Computed values

r²SCAN run on hafnium zirconium magnesium oxide glass (Zr/(Hf+Zr+Mg) = 0.16, Mg/(Hf+Zr+Mg) = 0.15) (remark: a learned potential made the glass) finished: static dielectric constant ε_0 = 19.554
r2SCAN with HSE06 band edges run on YOF [P21/c], Tm on Y's site, in the growth that favours it most (remark: further charges may be stable) finished: formation energy at the VBM for charge state 0 = 0.12 eV
r²SCAN run on Sr2Ba3Si2N6 [C2/c] finished: average phonon frequency of the Ba atoms = 95 cm-1, average phonon frequency of the Sr atoms = 143 cm-1, average phonon frequency of the Si atoms = 484 cm-1, average phonon frequency of the N atoms = 457 cm-1
r²SCAN run on Ca4Ag3Ga [P4/mmm] finished: unscreened free-electron (Drude) plasma energy = 5.46 eV, minimum unscreened ħω_p over polarizations = 4.71 eV, lowest plasmon energy ħω_pl = 10.48 eV, LSPR quality factor −ε′/ε″ (λ = 633 nm) = 1.2, solar absorptance at zero transmittance = 29 %, luminous transmittance T_lum for a 10 nm thin film = 50 %
r2SCAN+SOC run on Na2AuBi [Cmcm], electrons (remark: The undoped crystal's own electrons and holes change the coefficient by 10 μV/K or more up to 10¹⁸ per cm³ at 300 K, up to 10¹⁹ at 600 K and up to 10²⁰ at 900 K, and the second set's often at heavier doping and lower temperature too. Those values hang on the gap, and on giving electrons and holes the same relaxation time. r2SCAN usually makes a gap too narrow. HSE06 gives these bands a gap of 0.39 eV) finished: thermopower at 900 K for a doping level of 1e+18 cm⁻³ = -7 μV K⁻¹, thermopower at 900 K for a doping level of 1e+19 cm⁻³ = -69 μV K⁻¹, thermopower at 900 K for a doping level of 1e+20 cm⁻³ = -190 μV K⁻¹, thermopower at 900 K for a doping level of 1e+21 cm⁻³ = -85 μV K⁻¹
MACE-MPA-0 (machine-learned potential) run on Ag8Cu [I4/mmm] (remark: without LO-TO splitting) finished: highest phonon wavenumber at q = 0 (without LO–TO splitting) = 141 cm-1
r2SCAN+rVV10 run on AlSiON glass (30.2 at.% Al, 12.3 at.% Si, 32.8 at.% O and 24.7 at.% N) (remark: a learned potential made the glass) finished: mass per unit volume = 3.049 g/cm³, Young modulus = 181.250 GPa, avg. CN of cations = 4.272, mean bond length ⟨d⟩ = 1.809 Å, formation energy per atom (E_form) = -2.270 eV atom⁻¹
r²SCAN run on interface between PdGa and BP (001) finished: specific interface energy γ_i = 1.44 J/m²
HSEsol run on MgSeO4 [Cmcm] finished: net magnetic moment μ = 0.00 Bohr magnetons per atom
r²SCAN run on MnZrSi2 [Immm], (011) surface plane, outermost layer Si, subsurface Mn and, on the other side, outermost layer Zr, subsurface Mn2Si4 finished: mean E_surf = 2.00 J/m², average isotropic surface stress (positive = tensile) = 0.8 N/m
r2SCAN with HSE06 band edges run on ZnMg3O4 [Cm], V_Zn center finished: free-to-bound emission linewidth at 300 K (electron capture in charge state -1) = 0.59 eV
r²SCAN run on LaYAs2O8 [I-4], temperature: 600 K finished: lattice thermal conductivity along the a axis = 3.6 W m⁻¹ K⁻¹, κ_L along b = 3.6 W m⁻¹ K⁻¹, κ_L along c = 2.4 W m⁻¹ K⁻¹
r2SCAN+rVV10 run on aluminum phosphorus boron oxide glass (P/(Al+P+B) = 0.27, B/(Al+P+B) = 0.21) (remark: a learned potential made the glass) finished: specific heat capacity in the harmonic approximation at 500 K = 1.02 kJ/(kg K), specific heat capacity in the harmonic approximation at 600 K = 1.09 kJ/(kg K)
r²SCAN run on MgCaGeO4 [Pnma] finished: distance to the convex hull = 0.0 meV atom⁻¹, cohesive energy of the solid = 5.40 eV atom⁻¹, crystal density = 3.73 g/cm³
r2SCAN+U run on Ruddlesden–Popper Fe2Tb2SrO7 finished: B/G = 2.15, longitudinal wave velocity = 6.17 km/s, shear wave velocity = 3.31 km/s, Debye-averaged speed of sound = 3.69 km/s, Debye characteristic temperature = 476 K, κ_L,min = 1.3 W m⁻¹ K⁻¹
PBEsol run on Al4NiCoAg2 [P4mm], using the Ru2CoNiAl4 cell parameters finished: DOS within ~0.2 eV of E_F = 0.322 states/eV per atom, spin polarization near the Fermi level = -12.82 %, shear modulus (VRH average) = 74.00 GPa, E_Hill = 199.2 GPa, C11 = 247.9 GPa, C12 = 193.3 GPa
r2SCAN+rVV10 run on C14H14Zr [Cc] finished: n(Zr 4d) per atom summed over filled states = 2.6, barycentre of the filled part of the Zr 4d band referenced to the valence band edge E_v = -2.09 eV, n(C 2p) per atom summed over filled states = 3.1, barycentre of the filled part of the C 2p band referenced to the valence band edge E_v = -5.24 eV, n(H 1s) per atom summed over filled states = 0.7, barycentre of the filled part of the H 1s band referenced to the valence band edge E_v = -6.52 eV
r²SCAN run on Pt3La2Ge [Pmm2], (111) surface plane, outermost layer PtGe, subsurface 2 La and, on the other side, outermost layer Pt, subsurface Pt and 2 La finished: mean E_surf = 0.95 J/m², average isotropic surface stress (positive = tensile) = 0.9 N/m
r²SCAN run on Rh5Eu2B4 [Fmmm], (111) surface plane, outermost layer Rh, subsurface Eu finished: work function φ = 3.46 eV
r²SCAN run on YSc2Rh [Pnma] (remark: metallic, and in good metals electrons carry most of the heat) finished: B/G = 3.79, longitudinal wave velocity = 4.35 km/s, shear wave velocity = 1.92 km/s, Debye-averaged speed of sound = 2.17 km/s, Debye characteristic temperature = 226 K, κ_L,min = 0.56 W m⁻¹ K⁻¹
r2SCAN+rVV10 shifted to the HSE06 gap run on C13H13N5O6 [P-1] finished: refractive index n at 31° from [100] (λ = 589 nm) = 1.62, principal refractive index at 589 nm (axis inclined 37° to c) = 1.83, real part of the refractive index at 589 nm with the electric field 52° off the b axis = 2.31
r2SCAN+U and HSE06 run on VSc2ZnO6 [P1] (remark: signs depend on the cell's orientation) finished: piezoelectric stress coefficient e21 = -0.24 C/m², piezoelectric stress coefficient e22 = 0.71 C/m², piezoelectric stress coefficient e23 = 0.26 C/m², piezoelectric stress coefficient e24 = -0.54 C/m², piezoelectric stress coefficient e25 = -0.01 C/m², piezoelectric stress coefficient e26 = -0.15 C/m²
r²SCAN run on Zr2Si [P-62m] finished: bulk resistivity times mean free path along the axis where the product is largest = 53.3 ×10⁻¹⁶ Ω m²
r2SCAN+rVV10 with HSE06 band edges run on Zn2TeSe [Cm], V_Se center, Wyckoff site 2a, (x, y, z) = (0.93, 0, 0.29), atomic chemical potentials minimizing the defect formation energy finished: defect formation energy E^f for a mid-gap Fermi level = 2.16 eV
r2SCAN+SOC run on ReTlO2F4 [P-421m] finished: r2SCAN band gap with spin-orbit coupling = 2.89 eV
r²SCAN run on Gd2O3 [R-3c] finished: rms atomic displacement of gadolinium per Cartesian direction at 298 K = 0.069 Å, rms atomic displacement of oxygen per Cartesian direction at 298 K = 0.084 Å
r²SCAN run on Ti3Pt2NiSi3 [P3m1] finished: C13 = 108.7 GPa, C33 = 312.5 GPa, C44 = 77.21 GPa, Poisson's ratio (Voigt–Reuss–Hill average) = 0.296, longitudinal acoustic velocity (polycrystalline average) = 6.042 km/s, speed of sound (shear waves, polycrystal) = 3.250 km/s
r²SCAN run on ZnAuTi6 [Pm-3] finished: elastic modulus c11 = 233 GPa, elastic modulus c12 = 77.1 GPa, elastic modulus c44 = 62.8 GPa
HSE06 run on InMg2CuSe4 [I-42m] finished: calculated smallest direct gap = 1.86 eV
MACE-MPA-0 (machine-learned potential) run on NiSnF6 [R-3], at 5 GPa finished: lowest zone-center optical phonon frequency (negative if imaginary) = 164.2 cm-1
r²SCAN run on NaICl2 [C2/c], +1% biaxial strain in the (001) plane finished: lowest zone-center optical phonon frequency (negative if imaginary) = 29.04 cm-1
r2SCAN+U run on SnMn2PbO8 [Cmmm] finished: average Bader charge of Pb = 2.25 e, average Bader charge of Mn = 2.06 e, average Bader charge of Sn = 2.62 e, average Bader charge of O = -1.12 e